Calculated properties

SrLi₂GeS₂Se₂ (C2, #5) / r²SCAN / ⟨d⟩ from the Li site to its 5 NNs: 2.784 angstrom